DFT results

formula; space group; functional; result
ordered Si0.5Ge0.5; I-4m2; GGA-PBEsol; "unit cell volume (4 atoms) 66.35 Å³; volume per atom 16.59 Å³"
Sc3InN4; Cmmm; MACE-MPA-0+D3(BJ) (machine-learned potential); conventional cell volume (16 atoms) 183.4 Å³
CrN2Zr; P4/mmm; PET-OMat-S (machine-learned potential); "cell volume V (4 atoms) 43.62 Å³; volume per atom 10.90 Å³"
Mg5S3Se2; R3m; MACE-MPA-0 (machine-learned potential); "cell volume V (hexagonal axes) 744.4 Å³; number of formula units Z 3"